DFT results

Task: estimate the r2SCAN result for Ag1 Cu2 Sb1 Se4 (I-42m).
Answer: constant-volume heat capacity (Cv, 50 K) 87.2 J/(mol K), constant-volume heat capacity (Cv, 100 K) 148.8 J/(mol K), constant-volume heat capacity (Cv, 200 K) 184.0 J/(mol K), constant-volume heat capacity (Cv, 298 K) 192.0 J/(mol K), constant-volume heat capacity (Cv, 600 K) 197.6 J/(mol K) and constant-volume heat capacity (Cv, 1000 K) 199.2 J/(mol K)